Calculated properties

| Crystal | Symmetry | Functional | Result |
|---|---|---|---|
| RuSr2N2 | I4/mmm | r2SCAN | unit cell volume 192.8 Å³; number of atoms in the cell 10 |
| Mn2CaSb2 | P-3m1 | r2SCAN | unit cell volume (Z = 1) 132.4 Å³ |
| CaAl2N8H16 | Pc | r2SCAN+rVV10 | unit cell volume (54 atoms) 473.6 Å³; volume per atom 8.770 Å³ |
| rock-salt lithium bromide | - | SCAN | unit cell volume 164.7 Å³; number of atoms in the cell 8 |
| Mn3Mo2CrFe6 | Immm | PBEsol | unit cell volume 277.6 Å³; number of atoms in the cell 24; volume per atom 11.57 Å³ |
| Sn3GaSb4 | Pm-3m | r2SCAN | unit cell volume (8 atoms) 221.9 Å³; volume per atom 27.74 Å³ |
| Pd2CaGeSi | I4mm | HSE06 | unit cell volume (Z = 2) 180.7 Å³ |
| CoCu | Pmm2 | PET-OMat-S (machine-learned potential) | unit cell volume 68.02 Å³; number of atoms in the cell 6 |
| GaW3C2 | P6_3/mmc | HISS | unit cell volume (12 atoms) 145.6 Å³; volume per atom 12.13 Å³ |
| cobalticyanic acid | P-31m | r2SCAN+rVV10 | unit cell volume (Z = 1) 195.0 Å³ |
| CdPb3Te4 | R-3m | PBEsol | unit cell volume (hexagonal axes) 760.8 Å³; number of atoms in the cell 24; volume per atom 31.70 Å³ |
| ZnTmCsTe3 | Cmcm | BLYP | unit cell volume (24 atoms) 964.6 Å³ |
| PtPd14Mg | P4/mmm | r2SCAN | unit cell volume 240.0 Å³; number of atoms in the cell 16 |
| Ru2VSi | Fm-3m | PBEsol | unit cell volume 202.4 Å³; number of atoms in the cell 16 |
| WScN3 | P2_1/m | PBEsol | unit cell volume (Z = 2) 137.6 Å³ |
| SiGe9 | Imm2 | GFN1-xTB (tight binding) | unit cell volume 482.3 Å³; number of formula units Z 2 |
| AlBaAsO3F2 | P-62c | SevenNet-l3i5 (machine-learned potential) | unit cell volume (Z = 2) 233.6 Å³ |
| Au3PtSr2 | R-3m | r2SCAN | unit cell volume (hexagonal axes, 18 atoms) 396.1 Å³; volume per atom 22.01 Å³ |
| TaCuLi2Se2S2 | Fmm2 | PBEsol | unit cell volume 686.6 Å³; number of atoms in the cell 32 |
| Zr3STe5 | P3m1 | LDA | unit cell volume (Z = 1) 236.8 Å³; volume per atom 26.31 Å³ |
| Ni2YSb | P6_3/mmc | PET-OMat-S (machine-learned potential) | unit cell volume 141.3 Å³; number of atoms in the cell 8 |
| HfSO7Se | Pmn2_1 | r2SCAN | unit cell volume 307.6 Å³; number of atoms in the cell 20; volume per atom 15.38 Å³ |
| tungsten tetrachloride | C2/m | HSEsol | unit cell volume 503.2 Å³; number of atoms in the cell 20; volume per atom 25.16 Å³ |
| Nd4B4O11F2 | C2/c | r2SCAN | unit cell volume 913.1 Å³; number of atoms in the cell 84 |